orthorhombic Al9MoNb2 (Fmmm, no. 69); DFT (PBEsol) (remark: doubtful: the cell and its end members may not have kept one structure); energy of mixing from NbAl3 and MoAl3 in the I4/mmm structure: -3.665 meV/atom